Compound	Symmetry	Theory	Hull distance [meV per atom]	E_coh [eV/atom]	Density of states at the Fermi level [per eV per atom]	Bare electronic specific heat coefficient γ [mJ/(mol K²)]	Mass per unit volume [g/cm3]	Energy of formation including the spin-orbit interaction [eV/atom]
SnCo₂La₂C	Immm, no. 71	DFT (r2SCAN)	108	5.06	0.85	12.00	7.20	-0.369